ZnBi (space group No. 61) by revPBE+D3(BJ) -> density of states within about 0.4 eV of the Fermi energy 0.135 states/eV per atom
In3Ga3N4As2 (space group No. 156), -0.5% equibiaxial strain in (10-10) by WC -> density of states within about 0.4 eV of the Fermi energy 0.076 states/eV per atom
HfTiSe4 (space group No. 164) by r2SCAN meta-GGA -> density of states within about 0.4 eV of the Fermi energy 0.169 states/eV per atom
InSn3 (space group No. 139) by r2SCAN meta-GGA (remark: doubtful: the k-mesh, or the interpolation on it, may be too coarse) -> density of states within about 0.4 eV of the Fermi energy 0.449 states/eV per atom